orthorhombic Nb4MoRu3 in Pmmm was studied in DFT-r2SCAN, where its mean Bader basin volume (Nb) equals 13.6 Å³, its mean Bader basin volume (Mo) equals 17.2 Å³ and its mean Bader basin volume (Ru) equals 18.7 Å³.
Within DFT-r2SCAN, orthorhombic HfMoGa in Imma is found to have a mean Bader basin volume (Hf) of 15.8 Å³, a mean Bader basin volume (Mo) of 19.3 Å³ and a mean Bader basin volume (Ga) of 16.6 Å³.
tetragonal Cs2HgO2 in I4/mmm was studied in r2SCAN+rVV10, where its mean Bader basin volume (Cs) equals 35.2 Å³, its mean Bader basin volume (Hg) equals 32.2 Å³ and its mean Bader basin volume (O) equals 17.2 Å³.
tetragonal Ta5Nb4Rh in P4/mmm was studied in DFT-r2SCAN, where its mean Bader basin volume (Ta) equals 17.8 Å³, its mean Bader basin volume (Nb) equals 16.9 Å³ and its mean Bader basin volume (Rh) equals 19.4 Å³.